Calculations on Ir8Ti (I4/mmm, no. 139) with r²SCAN yield a volume of 14.3 Å³ per atom. Calculations on AuDyPt (I4mm, no. 107) with r²SCAN yield a volume of 19.9 Å³ per atom. With vdW-DF, we obtain for CuV (P21/m, no. 11) a volume of 13.2 Å³ per atom. With r²SCAN, we obtain for IrO4Rb2Tl (I-4m2, no. 119) a volume of 19.4 Å³ per atom. Calculations on GaO2Ta (R-3m, no. 166) with GGA-PBEsol yield a volume of 12.8 Å³ per atom. With r2SCAN+rVV10, we obtain for BPd32 (Pm-3m, no. 221) (NSP calculation) a volume of 14.5 Å³ per atom. Calculations on Sb2Sr (P21/m, no. 11) with GGA-PBEsol yield a volume of 30.4 Å³ per atom. Calculations on H4Sn (I-43m, no. 217) with MACE-MPA-0+D3(BJ) (machine-learned potential) yield a volume of 22.0 Å³ per atom. Calculations on Au2SbSn (R-3m, no. 166) with BEEF-vdW yield a volume of 24.8 Å³ per atom. With HSE, we obtain for Cl2K3N4Na (Cm, no. 8) a volume of 22.5 Å³ per atom. With r²SCAN, we obtain for Ba2NbS6V (C2/m, no. 12) a volume of 23.1 Å³ per atom. With r²SCAN, we obtain for CuPt6Sn (Fm-3m, no. 225) a volume of 15.4 Å³ per atom. Calculations on Pb3Se4 (Pbam, no. 55) with GGA-PBEsol (remark: doubtful: it relaxed to a cell whose proportions differ from the given one's by over 8%) yield a volume of 28.0 Å³ per atom. With HSE06+D3, we obtain for BeGeP2 (I-42d, no. 122) a volume of 16.8 Å³ per atom. With r²SCAN, we obtain for IrNb2V (P42/mmc, no. 131) a volume of 16.0 Å³ per atom. With HSE, we obtain for Si3GeO8 (Pmmm) a volume of 8.1 Å³ per atom. Calculations on Nd3Mg2Sb3O14 (R-3m) with r²SCAN yield a volume of 12.8 Å³ per atom. With r2SCAN+SOC, we obtain for BaSr2Zn (I4/mmm, no. 139) a volume of 44.2 Å³ per atom. Calculations on Ge2NbV2Zr (P4mm, no. 99) with PET-OMat-S (machine-learned potential) yield a volume of 16.3 Å³ per atom. With revPBE+D3, we obtain for cubic perovskite BaF3Li a volume of 13.0 Å³ per atom. With r²SCAN, we obtain for Rh5Ti6Zn (C2/m, no. 12) a volume of 14.9 Å³ per atom. With r2SCAN+rVV10, we obtain for AlAs4Sn2Zn (I-42m, no. 121) a volume of 25.9 Å³ per atom. Calculations on Cs2Nb2TeSSe4 (P1) with HSE yield a volume of 35.6 Å³ per atom. Calculations on Ga3InO8Sr2 (R-3m, no. 166) with GGA-PBEsol yield a volume of 13.1 Å³ per atom. Calculations on Au3Pd7 (C2/m, no. 12) with r²SCAN yield a volume of 15.7 Å³ per atom. With r2SCAN+rVV10, we obtain for C18H13N3O3 (P-1, no. 2) a volume of 9.5 Å³ per atom. With r²SCAN, we obtain for AgInSr2 (P21/m, no. 11) a volume of 34.4 Å³ per atom. Calculations on AsCo2S2Sb (P21, no. 4) with HSE yield a volume of 15.3 Å³ per atom. With r²SCAN, we obtain for CCuFeY2 (P4/mmm, no. 123) a volume of 18.0 Å³ per atom. Calculations on Ag2CoCu3Sn2 (Pm, no. 6) with r²SCAN yield a volume of 15.3 Å³ per atom. Calculations on H6Mg2Sr (P4/mmm, no. 123) with PBE0 yield a volume of 12.7 Å³ per atom. With r²SCAN, we obtain for GaRu6Ti5 (Immm, no. 71) a volume of 14.2 Å³ per atom.